Compound  Space group  Functional  Result
Cs2FBr  R-3m  r²SCAN  unit cell volume (hexagonal axes) 436.0 Å³; number of formula units Z 3
MgSbTe2I  R-3m  rev-vdW-DF2  unit cell volume (hexagonal axes, Z = 6) 969.3 Å³; volume per atom 32.31 Å³
aluminium thiophosphate (AlPS4)  P-42c  r2SCAN+rVV10  unit cell volume (12 atoms) 289.1 Å³
Mg2Cd2ZnS5  Cm  PBE0+SOC  unit cell volume 462.1 Å³; number of atoms in the cell 20
cubic perovskite BaMoO3  Pm-3m  PET-MAD-S 1.6 (machine-learned potential)  unit cell volume (Z = 1) 65.94 Å³; volume per atom 13.19 Å³
WSiAs  P4/nmm  PET-OMAD-S (machine-learned potential)  unit cell volume 90.79 Å³; number of formula units Z 2; volume per atom 15.13 Å³
Na2SiAs2  Ibam  rev-vdW-DF2  unit cell volume 480.2 Å³; number of formula units Z 4
Rh3Te4  C2/m  r2SCAN+rVV10  unit cell volume 306.0 Å³; number of formula units Z 2
ordered CoIn0.2Ga0.8  R-3m  r²SCAN  unit cell volume (hexagonal axes) 371.7 Å³; number of atoms in the cell 30; volume per atom 12.39 Å³
TlBaCu2Cl6  C2/c  r2SCAN+U+rVV10  unit cell volume (40 atoms) 1118 Å³; volume per atom 27.96 Å³
ordered TiS1.5Te0.5  Pm  r2SCAN+D3(BJ)  unit cell volume (6 atoms) 128.4 Å³
W6GaSi  Pmma  r²SCAN  unit cell volume 243.8 Å³; number of atoms in the cell 16
Cd2Ni3TeO8  P4332  r2SCAN+U  unit cell volume (Z = 4) 676.5 Å³; volume per atom 12.08 Å³
lead disulfide (PbS2)  Pa-3  PET-OMAD-S (machine-learned potential)  unit cell volume (Z = 4) 321.9 Å³
Y2BiSbTe6  Pm  GGA-PBEsol  unit cell volume 314.4 Å³; number of formula units Z 1
ZrTiZn10  C2/m  r2SCAN+SOC  unit cell volume 361.2 Å³; number of formula units Z 2; volume per atom 15.05 Å³